Simulation summary

At the r2SCAN meta-GGA level, 4H-Au (P63/mmc, #194) (started as P63/mmc) (remark: doubtful) shows a mean Fermi velocity of 14.12 10⁵ m/s and an energy relative to the fcc structure of 1.43 meV/atom.

According to MS-B86bl, LaGa2Sb (P4/mmm) (remark: doubtful) has a mean Fermi velocity of 6.054 10⁵ m/s.

At the TM level, rhombohedral ordered LuTe0.5S0.5 (R3m, #160) shows a mean Fermi velocity of 3.385 10⁵ m/s.

According to HSE06 hybrid DFT, tetragonal In-Bi compound InBi (P4/nmm, #129) (+1.6% biaxial strain in the (001) plane) has a mean Fermi velocity of 7.237 10⁵ m/s and a mean in-plane stress, positive in tension of 0.995 GPa.

According to DFT-LDA, tetragonal Mg-Ag-Sn compound MgAg2Sn (P4/mmm, #123) (remark: doubtful) has a mean Fermi velocity of 10.64 10⁵ m/s.

At the r²SCAN+SOC level, delafossite PtCoO2 (+3% biaxial strain in the (10-10) plane) shows a mean Fermi velocity of 5.494 10⁵ m/s, an energy relative to the unstrained cell of 30.80 meV/atom and a mean in-plane stress, positive in tension of 15.32 GPa.

According to sX-LDA, cubic Ir-In compound Ir3In (Pm-3m, #221) (remark: doubtful) has a mean Fermi velocity of 5.483 10⁵ m/s.